First-principles data

V₃Ru in Immm | HSE06 hybrid DFT | calculated energy band gap: 0.00 eV
BaCdIn₃ in I-4m2, +2% uniaxial strain along [100] | HISS | calculated energy band gap: 0.00 eV
ScCuCoGa in F-43m, on the lattice of ScIrCoGa | PBEsol+SOC | calculated energy band gap: 0.00 eV
CoNiCu in P3m1 | r2SCAN meta-GGA | calculated energy band gap: 0.00 eV
ZrAs₂Se in P4mm | HSE06 hybrid DFT | calculated energy band gap: 0.00 eV
InAsS₃Se in P1, on the lattice of InPS3Se | HSE06 hybrid DFT | calculated energy band gap: 2.61 eV
Ca₂PtAlO₆ in P2₁/c | HSE06 hybrid DFT | calculated energy band gap: 0.00 eV
Ti₂MnRh in Fm-3m | r2SCAN meta-GGA | calculated energy band gap: 0.00 eV
Tl3YU2Se6 in C2/m | r²SCAN+rVV10 | calculated energy band gap: 0.69 eV
TaSi in P-6m2 | r2SCAN meta-GGA | calculated energy band gap: 0.00 eV
NH₅VSe₂O₇ in P2₁/m | HSE06 hybrid DFT | calculated energy band gap: 3.55 eV
CuAg₅ in Cmmm, +3% biaxial strain in the (001) plane, other dimensions held | r2SCAN meta-GGA | calculated energy band gap: 0.00 eV
BaSn₂Ge₂ in I4/mmm | HISS+SOC | calculated energy band gap: 0.00 eV
BaLaCuTe₃ in P2₁/m | HSE06 hybrid DFT | calculated energy band gap: 1.15 eV
Pd₈Zn₃As₂ in Cmmm | HSE06 hybrid DFT | calculated energy band gap: 0.00 eV
NbNiGe in I4/mmm | r2SCAN meta-GGA | calculated energy band gap: 0.00 eV